[r2SCAN] GaIr4Sc5 (space group P4/mmm): formation energy relative to the convex hull = 3 meV atom⁻¹, energy of cohesion = 6.18 eV/atom, D(E_F) = 0.31 per eV per atom, bare electronic specific heat coefficient γ = 7.2 mJ/(mol K²), ρ = 10.4 g/cm³, formation enthalpy with spin-orbit coupling = -1.017 eV/atom
[r2SCAN] Pt2YB (space group P6_222): specific heat (300 K) = 0.181 kJ/(kg K), electronic heat capacity = 0.4 J/(mol K)
[r2SCAN] Sr3Pt5Al6 (space group Pmmn): formation energy relative to the convex hull = 57 meV atom⁻¹, energy of cohesion = 4.91 eV/atom, D(E_F) = 0.48 per eV per atom, bare electronic specific heat coefficient γ = 15.7 mJ/(mol K²), ρ = 8.05 g/cm³, formation enthalpy with spin-orbit coupling = -0.943 eV/atom
[PBEsol+DMFT] Cu2NiRh (space group Fm-3m): electronic specific heat coefficient = 43.00 mJ/(mol K²)
[r²SCAN, harmonic, at constant volume] perovskite KZnF3 (space group Pm-3m), element: F: harmonic heat capacity at 298 K by r2SCAN = 112.0 J/(mol K)
[r2SCAN] AlMgBi2O6 (space group P2_1/c): formation energy relative to the convex hull = 92 meV atom⁻¹, energy of cohesion = 4.69 eV/atom, D(E_F) = 0.40 per eV per atom, bare electronic specific heat coefficient γ = 9.4 mJ/(mol K²), ρ = 8.25 g/cm³, formation enthalpy with spin-orbit coupling = -1.903 eV/atom
[r2SCAN] MgNiRhAl (space group F-43m): formation energy relative to the convex hull = 34 meV atom⁻¹, energy of cohesion = 4.49 eV/atom, D(E_F) = 0.44 per eV per atom, bare electronic specific heat coefficient γ = 4.12 mJ/(mol K²), ρ = 6.70 g/cm³
[r2SCAN] Au5Sn-based alloy with site fractions of 8/20 Pd on the Au sublattice and 2/4 Bi on the Sn sublattice: volume change on formation from the elements = -7.46 %, enthalpy of formation from the elements = -0.162 eV/atom, energy above competing phases = 0.069 eV/atom